Computed values

1. Ni2Pd in Fd-3m: DFT (r2SCAN) plasma frequency 4.74 eV, rms Fermi velocity 2.89 ×10⁵ m/s, resistivity times mean free path 9.02 ×10⁻¹⁶ Ω m², spin polarisation of current 36 %
2. CaGaSiSr in Amm2: DFT (r2SCAN) states at the Fermi level 0.31 per eV per atom
3. AsAuTe in P-1: r2SCAN+rVV10 mean interband ε2 from 800 to 2500 nm 18
4. Ba2CoCu2O2Se2 in I4/mmm: PBEsol+SOC net moment 0.25 μB per atom
5. Pm-3m NbIr3(111) on Pnma NdBO3(011): r2SCAN+rVV10 (remark: this method failed a lab check: work of separation) work of separation 1.32 J/m²
6. a-Ta0.7Al0.3O1.89N0.21 on a 4H-SiC substrate: r2SCAN with hybrid band edges (remark: a learned potential made the glass) hole barrier 1.857 eV
7. CoInRhZr in F-43m: DFT (r2SCAN) density 9.33 g/cm³, energy above competing phases -3 meV/atom, cohesive energy 5.14 eV/atom, states at Fermi level 0.31 per eV per atom
8. BaRu4P12 in Im-3: DFT (r2SCAN) unscreened plasma energy of free electrons 1.74 eV, sunlight absorbed by an opaque piece 61 %, daylight through a 10 nm film 43 %, mean interband ε2 from 800 to 2500 nm 15
9. O2Po in Fm-3m, F_O, optimal growth conditions for forming the defect: r2SCAN with HSE06 band edges formation energy with Fermi level at valence band top (charge +1) -1.84 eV, formation energy with Fermi level at valence band top (charge 0) 0.74 eV, formation energy with Fermi level at valence band top (charge -1) 3.63 eV
10. Hf2Te in C2/m: DFT (r2SCAN) net moment 0.00 μB per atom
11. As2Li3Sc in P-3m1: hybrid DFT (HSE06) theoretical band gap 0.27 eV
12. CsSn6Te8(100) surface in Immm: r2SCAN+rVV10 surface energy 0.26 J/m²
13. Fm-3m BaO(100) on P42/mnm GeO2(100): r2SCAN+rVV10 work of separation 0.486 J/m², shortest distance across 2.88 Å, interface dipole -2.07 eV
14. AgSnYb in P-6m2: DFT (r2SCAN) elastic constant (C11) 134 GPa, elastic constant (C12) 58.7 GPa, elastic constant (C13) 29.5 GPa, elastic constant (C33) 81.7 GPa, elastic constant (C44) 37.3 GPa
15. Fe4Ge6Sr in I-42m: DFT (r2SCAN) volume 16.3 Å³ per atom
16. corundum (Al2O3), C_Al–Si_Al complex: hybrid DFT (HSE06) (remark: C_Al–Si_Al(-4) can rearrange into a lower defect; C_Al–Si_Al(-4) has rearranged away from the named sites; the host may rearrange around C_Al–Si_Al(-4); C_Al–Si_Al(-4) may not be converged) net spin moment (charge -4) 0 μB